Calculated properties

CsBrF (space group I4/mmm)
functional: r²SCAN+rVV10
average self-force constant of Cs: 38 N/m
average self-force constant of Br: 85 N/m
average self-force constant of F: 35 N/m

Ni5Ga2Sb (space group I4/mmm)
functional: r²SCAN
reflectivity at 450 nm: 42 %
reflectivity at 550 nm: 54 %
reflectivity at 633 nm: 59 %
reflectivity at 650 nm: 60 %

Cu2ScO4 (space group I41/a)
functional: r²SCAN
maximum phonon frequency: 682 cm^-1
highest LO phonon frequency at Γ: 681 cm^-1
mean vibrational frequency: 368 cm^-1
Debye temperature from the first moment of the phonon density of states: 706 K
widest phononic band gap: 0 cm^-1
phonon zero-point energy EZP: 68.4 meV atom⁻¹

VOF2 (space group P2)
functional: r²SCAN+U shifted to the HSE06 gap
direct absorption onset at α = 1 μm⁻¹: 3.80 eV
calculated absorption edge offset above Eg: 0.05 eV
direct absorption onset at α = 10 μm⁻¹: 6.01 eV
linear absorption coefficient (direct transitions, 589 nm): 0.00 per μm
photovoltaic efficiency limit of a 0.5 μm film from direct optical transitions: 0.3 %